r2SCAN meta-GGA run on ScRu₂Sb (#225) finished: cell volume per atom = 16.0 Å³/atom
DFT-LDA run on alpha-TiNI (#59), two-dimensional structure, 1 layer finished: cleavage energy Ecl = 0.15 J/m^2
r2SCAN meta-GGA run on Sc₂OsAl₃ (#194), no spin finished: cell volume per atom = 17.1 Å³/atom
r2SCAN meta-GGA run on BaCu5S4 (Imm2) finished: cell volume per atom = 17.6 Å³/atom